compound & symmetry & system & method & energy of cleavage [J m⁻²] \\
\hline
TiNiCl$_6$ & R3 & nanosheet, 1-layer-thick film & PBE+D3(BJ) & 0.2 \\
Ga$_2$TeSe & Cm & nanosheet, 1-layer-thick film & PBE+D3(BJ) & 0.3 \\
NbSeTe & P$\bar{3}$m1 & nanosheet, 1-layer-thick film & PBE+D3(BJ) & 0.6 \\
MoOS & P4/nmm & nanosheet, 1-layer-thick film & LDA & 0.3 \\
InSe & R3m & nanosheet, 1-layer-thick film & PBE+D3(BJ) & 0.3 \\
Tl$_2$O & R$\bar{3}$m & nanosheet, 4-layer & PBE+D3(BJ) & 0.4 \\
β-GaS & - & nanosheet, 3-layer & PBE+D3 & 0.3 \\
TiHf$_3$S$_8$ & P2/m & nanosheet, 1-layer-thick film & r2SCAN+D3(BJ) & 0.3 \\
Bi$_2$O$_2$ClBr & P2$_1$/m & nanosheet, 2-layer & PBE+D3(BJ) & 0.4 \\
SnGeSb4Te8 & Cm & sheet, 2 layers & PBE+D3(BJ) & 0.5 \\
Bi$_2$MnTe$_4$ & R$\bar{3}$m & nanosheet, 1-layer-thick film & PBE+D3(BJ) & 0.4 \\
ReMoS$_4$ & Pmma & nanosheet, 2-layer & PBE+D3(BJ) & 0.6 \\